Formula  Space group  System  Functional  Result
RuPd<sub>2</sub>Al<sub>2</sub>Pb  P4/mmm  -  DFT-r2SCAN  mean atomic volume 16.0 Å^3/atom
Ba<sub>6</sub>PtCuAu<sub>2</sub>  R3  -  DFT-r2SCAN  bulk resistivity times mean free path along the axis where the product is largest 49.9 ×10⁻¹⁶ Ω m²
ErNiAl<sub>2</sub>  Cmcm  -  DFT-r2SCAN  compression modulus 102 GPa
zirconia  P4<sub>2</sub>/nmc  palladium-on-zirconium substitution, under the most favorable growth conditions for the defect  r2SCAN with HSE06 band edges  formation energy (E<sub>F</sub> = E<sub>g</sub>/2) 2.21 eV